Crystal; Method; Peak p-type ZT at 900 K with the lattice thermal conductivity scaled from 300 K
rock-salt magnesium sulfide; derived from AMSET without the carriers' screening of phonons (r2SCAN's bands fitted to HSE06's, with spin-orbit coupling), and from the phonons' Boltzmann equation (r2SCAN+rVV10); 0.234